Simulation summary

[r2SCAN+rVV10] amorphous Sb15Te56S20Se9 (remark: a learned potential made the glass): lattice vibrational entropy at room temperature = 5.63 k_B per atom, energy of zero-point motion = 21.6 meV/atom
[PBEsol+DMFT] W2TiC3 (space group I4/mmm): γ_el = 5.706 mJ/(mol K²)
[PET-OMAD-S (machine-learned potential)] ordered Sc0.5Al0.5N (space group #47): min. optical phonon freq. at Γ (imag. as negative) = 159.3 cm⁻¹, mean coefficient of linear thermal expansion at room temperature = 9.448 ppm/K, Grüneisen coefficient at a temperature of 300 K = 2.030, isobaric heat capacity C_p at room temperature = 36.96 J/(mol K), standard entropy at 298.15 K = 29.10 J/(mol K)
[r2SCAN] Ca4GaIr (space group #15): hull distance = 26 meV/atom, E_coh = 3.43 eV atom⁻¹, electronic density of states at the Fermi level N(E_F) = 0.37 per eV per atom, bare linear specific-heat coefficient γ_b = 5.22 mJ/(mol K²), D_calc = 4.13 g cm⁻³, E_form (SOC) = -0.372 eV atom⁻¹
[PBEsol+DMFT] AgCo2Ni3 (space group #123): γ_el = 154.74 mJ/(mol K²)
[PBEsol+DMFT] Nb2Se (space group #129): γ_el = 4.644 mJ/(mol K²)
[r2SCAN] As4AuSi2 (space group #121): hull distance = 122 meV/atom, E_coh = 3.46 eV atom⁻¹, electronic density of states at the Fermi level N(E_F) = 0.42 per eV per atom, bare linear specific-heat coefficient γ_b = 6.86 mJ/(mol K²), D_calc = 6.03 g cm⁻³, E_form (SOC) = 0.001 eV atom⁻¹
[r2SCAN] CuGa3Y (space group #107): hull distance = 0.0 meV/atom, E_coh = 3.85 eV atom⁻¹, electronic density of states at the Fermi level N(E_F) = 0.24 per eV per atom, bare linear specific-heat coefficient γ_b = 2.75 mJ/(mol K²), D_calc = 6.84 g cm⁻³
[r2SCAN, quasi-harmonic to first order, at constant pressure, with the electrons' part, if any] AgGaTe2 (silver gallium ditelluride) (space group #122): C_p(300 K) from r2SCAN = 97.6 J/(mol K)
[r2SCAN] CuNb2Pt (space group #123): hull distance = 77 meV/atom, E_coh = 5.94 eV atom⁻¹, electronic density of states at the Fermi level N(E_F) = 0.68 per eV per atom, bare linear specific-heat coefficient γ_b = 6.40 mJ/(mol K²), D_calc = 11.87 g cm⁻³, E_form (SOC) = -0.332 eV atom⁻¹
[PET-OMAD-S (machine-learned potential)] cristobalite-type boron orthophosphate (BPO4) (space group #82): standard entropy at 298.15 K = 65.04 J/(mol K)
[r2SCAN, harmonic] GeTa2V3 (space group #194): ω_upper/ω_lower of the lowest phonon gap (r2SCAN, 1 if none) = 1, ZPVE (r²SCAN) = 34.3 meV/atom, r2SCAN vibrational entropy at 298 K = 187.8 J/(mol K)
[r2SCAN] Bi2Hf3IrZr3 (space group #189): hull distance = 0.0 meV/atom, E_coh = 5.87 eV atom⁻¹, electronic density of states at the Fermi level N(E_F) = 0.59 per eV per atom, bare linear specific-heat coefficient γ_b = 12.42 mJ/(mol K²), D_calc = 11.75 g cm⁻³, E_form (SOC) = -0.533 eV atom⁻¹
[PBEsol+DMFT] Cu3O5Sr2 (space group #65): γ_el = 10.53 mJ/(mol K²)
[r2SCAN] NiPt2 (space group #14): hull distance = 39 meV/atom, E_coh = 5.42 eV atom⁻¹, electronic density of states at the Fermi level N(E_F) = 0.85 per eV per atom, bare linear specific-heat coefficient γ_b = 6.00 mJ/(mol K²), D_calc = 17.7 g cm⁻³, E_form (SOC) = -0.074 eV atom⁻¹
[r2SCAN] Sr3MgIn3 (space group C2/m): hull distance = 27 meV/atom, E_coh = 2.52 eV atom⁻¹, electronic density of states at the Fermi level N(E_F) = 0.77 per eV per atom, bare linear specific-heat coefficient γ_b = 12.74 mJ/(mol K²), D_calc = 4.40 g cm⁻³
[r2SCAN, harmonic] α-niobium(IV) oxide (NbO2): ω_upper/ω_lower of the lowest phonon gap (r2SCAN, 1 if none) = 1.16, ZPVE (r²SCAN) = 67.1 meV/atom, r2SCAN vibrational entropy at 298 K = 54.9 J/(mol K) [experiment: standard entropy 54.5 J/(mol K) (298 K)]
[r2SCAN] MnTi3 (space group #71): hull distance = 2 meV/atom, E_coh = 4.38 eV atom⁻¹, electronic density of states at the Fermi level N(E_F) = 0.66 per eV per atom, bare linear specific-heat coefficient γ_b = 6.20 mJ/(mol K²), D_calc = 5.44 g cm⁻³
[r2SCAN+U] Ca2Fe3Mn5O24Sr6 (space group #3): hull distance = 38 meV/atom, electronic density of states at the Fermi level N(E_F) = 0.08 per eV per atom, bare linear specific-heat coefficient γ_b = 7.6 mJ/(mol K²), D_calc = 5.40 g cm⁻³
[r2SCAN+rVV10] amorphous In11Te89 (remark: a learned potential made the glass): lattice vibrational entropy at room temperature = 6.19 k_B per atom, energy of zero-point motion = 16.3 meV/atom
[r2SCAN+U+rVV10] Br2I4NiTl2 (space group #12): hull distance = 79 meV/atom, electronic density of states at the Fermi level N(E_F) = 0.03 per eV per atom, bare linear specific-heat coefficient γ_b = 0.54 mJ/(mol K²), D_calc = 6.27 g cm⁻³, E_form (SOC) = -0.433 eV atom⁻¹
[r2SCAN] YMnCoGe2 (space group I-4m2): hull distance = 12 meV/atom, E_coh = 4.53 eV atom⁻¹, electronic density of states at the Fermi level N(E_F) = 0.12 per eV per atom, bare linear specific-heat coefficient γ_b = 1.40 mJ/(mol K²), D_calc = 6.89 g cm⁻³
[PBEsol+DMFT] B4CoFe4Pd3 (space group #38), using the Fe4CoNi3B4 cell parameters: γ_el = 137.5 mJ/(mol K²)
[PBEsol+DMFT] NiPtS2 (space group #98): γ_el = 7.664 mJ/(mol K²)